First-principles data

At the r²SCAN level, BaNi3Ag2 (space group P6/mmm) shows a field gradient Vzz (Ba) of 7.71 ×10²¹ V/m², a field gradient's asymmetry (Ba) of 0.00, a quadrupole coupling size (Ba) of 44.0 MHz, a highest NQR line (Ba) of 22.0 MHz, a field gradient Vzz (Ni) of 1.60 ×10²¹ V/m² and a field gradient's asymmetry (Ni) of 0.59.